Simulation summary

Y2Sc3Se5 in R-3m | r²SCAN with the coupling to phonons | electronic heat capacity coefficient γel (r2SCAN functional): 27.81 mJ/(mol K²)
MgTi2N3 in P-3m1, #164 | r²SCAN with the coupling to phonons | electronic heat capacity coefficient γel (r2SCAN functional): 6.29 mJ/(mol K²)